{"formula": "ThSiO4", "sg": "P21/c", "xc": "r²SCAN", "ε_inf": 3.79, "phonon contribution to the static permittivity": 13.7, "optical index n": 1.95, "birefringence": 0.017, "normal-incidence reflectivity from ε∞": 0.103, "electronic polarizability [Å³ per formula unit]": 8.58, "lab value": "refractive index 1.9 (huttonite (monazite type), single crystal, at 589 nm, mean index, natural mineral)"}
{"formula": "Mo1 Ni1 Ru1 W1", "sg": "Pmm2", "xc": "GGA-PBEsol", "frequency of the lowest Γ-point optical mode (negative values denote imaginary frequencies) [cm^-1]": 76.87, "λ": 0.821, "electronic mean free path at T = 300 K [nm]": 2.971}
{"formula": "Ca1 Cu1 Pu1 Se3", "sg": "Cmcm", "xc": "r²SCAN", "electron effective mass [m_0]": 9.80}
{"formula": "Ni1 Te2 Y6", "sg": "P-62m", "xc": "r2SCAN+rVV10", "shear elastic modulus [GPa]": 37.8, "modulus of elasticity in tension [GPa]": 94.7, "Poisson coefficient": 0.25, "density [g/cm^3]": 5.91, "modulus of hydrostatic compression [GPa]": 63.5, "universal anisotropy index A^U": 0.27}
{"formula": "Ca1 O5 Sc3", "sg": "Cmcm", "xc": "r²SCAN", "mean atomic volume [Å³/atom]": 11.8}
{"formula": "yttrium(II) oxide (YO)", "sg": "R-3m", "xc": "r²SCAN", "r²SCAN adhesion energy per unit area on magnesium (0001) [J/m²]": 1.55}
{"formula": "barium hexahydroxocuprate(II) (Ba2Cu(OH)6)", "sg": "P21/c", "xc": "r²SCAN", "shortest O–H distance [Å]": 0.97, "shortest Cu–O distance [Å]": 1.95, "shortest Ba–O distance [Å]": 2.66}
{"formula": "Pd5 Se1 Zn1", "sg": "P4/mmm", "case": "(0 0 1) face, top layer a half layer of Se, then 2 Pd", "xc": "r²SCAN", "vacuum work function [eV]": 5.26}
{"formula": "Si-terminated V3Si(111)/Cu(001) interface", "xc": "r2SCAN+rVV10", "interface separation energy [J/m²]": 3.32, "effective work of adhesion min(W_sep, 2γ_metal) [J/m²]": 3.32, "wetting angle [°]": 50, "interfacial spacing d [Å]": 1.21}
{"formula": "In1 Pd3 Sb2", "sg": "Cmcm", "xc": "r²SCAN", "Fermi-level density of states [per eV per atom]": 0.39}
{"formula": "Cu2 Ga9 Sc3", "sg": "Immm", "case": "Y-for-Sc substitution (Y_Sc) (next to 12 Ga), Y doping level: 16.7%", "xc": "GGA-PBEsol", "density of electronic states g(E) within roughly 0.4 eV on either side of the Fermi level [states/eV per atom]": 0.338}
{"formula": "LaCr2AlO6", "sg": "R3", "xc": "r²SCAN", "remark": "not the ground state", "isotropic shear modulus μ (Hill approximation) [GPa]": 97.64, "Hill-averaged Young's modulus [GPa]": 251.4, "elastic constant C11 [GPa]": 344.9, "elastic constant C12 [GPa]": 142.5, "elastic constant C13 [GPa]": 124.5, "elastic constant C33 [GPa]": 304.3}
{"formula": "Ru1 Si2 Ta2", "sg": "P4/mbm", "xc": "r²SCAN", "shortest Ru–Si distance [Å]": 2.35, "shortest Ta–Si distance [Å]": 2.67}
{"formula": "Ba5Sr", "sg": "Cm", "xc": "r²SCAN", "mean atomic volume [Å³/atom]": 65.3}
{"formula": "aluminium monosulfide (AlS)", "sg": "Imm2", "xc": "r²SCAN", "electron effective mass [m_0]": 0.51}
{"formula": "Te5 Ti1", "sg": "Cm", "xc": "r2SCAN+rVV10", "bulk modulus K [GPa]": 24}
{"formula": "As1 Ga2 Pt8", "sg": "P4/mmm", "xc": "r²SCAN", "shortest Pt–As distance [Å]": 2.54, "shortest Pt–Ga distance [Å]": 2.76, "dNN(Pt–Pt) [Å]": 2.76}
{"formula": "SrPb2O2Br2", "sg": "P-1", "xc": "r2SCAN+rVV10", "mean atomic volume [Å³/atom]": 25.4}
{"formula": "I1 K1 O6 Ru1", "sg": "P312", "xc": "r2SCAN shifted to the HSE06 gap", "RI (long-wavelength limit)": 2.16, "ε_inf": 4.68, "n at 589 nm": 2.47, "long-wavelength birefringence": 0.463, "refractive-index anisotropy at 589 nm": 0.879, "threshold energy for direct absorption of 1 per micrometer [eV]": 1.95}
{"formula": "Bi1 Cd3 Ga1 O6", "sg": "R3m", "xc": "r²SCAN", "principal EFG component Vzz at the Bi site [×10²¹ V/m²]": 15.9, "quadrupole asymmetry parameter for bismuth": 0.00, "unsigned quadrupole coupling constant (QCC) of Bi [MHz]": 162, "highest pure quadrupole resonance frequency of bismuth [MHz]": 27.0, "principal EFG component Vzz at the Ga site [×10²¹ V/m²]": -15.2, "quadrupole asymmetry parameter for gallium": 0.00}
{"formula": "As4 In2 Mg1 Sn1", "sg": "I-42m", "xc": "r2SCAN+rVV10", "mean atomic volume [Å³/atom]": 27.7}
{"formula": "Mg1 Pt3", "sg": "Pm-3m", "xc": "r²SCAN", "unscreened plasma energy ħω_pl [eV]": 6.7, "RMS Fermi speed [×10⁶ m/s]": 0.52, "density of states at the Fermi level for both spins [per eV per atom]": 0.96, "λep": 0.51, "λtr": 0.51, "phonon energy at 50% of the integrated transport EPC strength λtr [meV]": 13}
{"formula": "H7 Re1 Sr3", "sg": "P63/mmc", "xc": "r²SCAN", "ab-plane effective electron mass [m_0]": 1.1, "effective mass of electrons along the crystallographic c axis [m_0]": 0.83}
{"formula": "amorphous InGaZnO4", "case": "H on O's site, mean over sites", "xc": "HSE06", "remark": "this method failed its lab check; a learned potential made the glass; only 1 of 6 sites gave a value", "E(−/+) - E_VBM [eV]": 3.53, "E_CBM - E(−/+) [eV]": -0.76}
{"formula": "Na2ClF6", "sg": "P21/c", "xc": "r²SCAN", "energy above the hull (EAH) [meV per atom]": 100, "cohesive energy Ec [eV/atom]": 2.57, "density [g/cm^3]": 2.62}
{"formula": "bismuth indate (BiInO3)", "sg": "R3c", "xc": "GGA-PBEsol", "calculated band gap Eg [eV]": 3.05}
{"formula": "Hf1 O8 Ti3", "sg": "P-1", "xc": "r²SCAN", "cV(298 K) [J/(g K)]": 0.485}
{"formula": "famatinite-type Cu3SbSe4", "case": "mobile holes (h⁺)", "xc": "HSE06+SOC", "peak τ-scaled power factor σS²/τ at 600 K under the constraint abs(S) ≥ 100 μV K⁻¹ [×10¹⁰ W/(m K² s)]": 26}
{"formula": "Cd1 Hg1 S2", "sg": "P3m1", "case": "electrons in the conduction band", "xc": "r2SCAN+SOC", "remark": "The undoped crystal's own electrons and holes change the coefficient by 10 μV/K or more up to 10¹⁸ per cm³ at 900 K, and the second set's often at heavier doping and lower temperature too. Those values hang on the gap, and on giving electrons and holes the same relaxation time. r2SCAN usually makes a gap too narrow. HSE06 gives these bands a gap of 1.17 eV", "absolute Seebeck coefficient S(T = 900 K) at doping level N = 1e+18 cm⁻³ [uV/K]": -277, "absolute Seebeck coefficient S(T = 900 K) at doping level N = 1e+19 cm⁻³ [uV/K]": -163}
{"formula": "Ge35Te30S35 glass (at.%)", "xc": "r2SCAN+rVV10", "remark": "a learned potential made the glass; this method failed its lab check; its conductivities tend to be low", "kAF (T = 600 K) [W/m-K]": 0.154}
{"formula": "Cs2 F5 K1 O1 V1", "sg": "I4mm", "xc": "HSE06", "calculated direct band gap [eV]": 4.17}
{"formula": "cadmium carbodiimide (CdCN2)", "sg": "I-42d", "case": "under biaxial strain of +0.75% in the (100) plane", "xc": "GGA-PBEsol", "strain energy per atom [meV per atom]": 0.366, "mean in-plane normal stress in the tension-positive convention [GPa]": 0.477}